Computed values

formula	space group	system	functional	remark	result
wadeite (ZrK2Si3O9)	-	silicon-site aluminum (AlSi), in the growth regime where the defect forms most readily	r2SCAN with HSE06 band edges	further charges may be stable	E_f(q = 0, E_F = E_VBM) 1.80 eV; E_f(q = -1, E_F = E_VBM) 3.69 eV
monoclinic HfCu2Te2S	C2/m	tellurium-site fluorine (FTe), Wyckoff position 4i (0.07, 0, 0.79), at the chemical potential limit that most favours the defect	r2SCAN with HSE06 band edges	-	E_f(q = +1, E_F = E_VBM) 1.54 eV; E_f(q = 0, E_F = E_VBM) 1.92 eV; E_f(q = -1, E_F = E_VBM) 2.96 eV
CdZn3Te4	P-43m	interstitial Zn, in the growth that favours it most	r2SCAN+rVV10 with HSE06 band edges	-	E_f(q = +2, E_F = E_VBM) 0.01 eV; E_f(q = +1, E_F = E_VBM) 1.17 eV; E_f(q = 0, E_F = E_VBM) 2.63 eV; E_f(q = -1, E_F = E_VBM) 5.15 eV; E_f(q = -2, E_F = E_VBM) 7.52 eV
tetragonal TaGaSr2O6	I4/m	oxygen-site nitrogen (NO), lattice site 4e (0, 0, 0.25), growth environment where the defect forms most readily	r2SCAN with HSE06 band edges	further charges may be stable	E_f(q = +1, E_F = E_VBM) 1.05 eV; E_f(q = 0, E_F = E_VBM) 2.46 eV; E_f(q = -1, E_F = E_VBM) 4.26 eV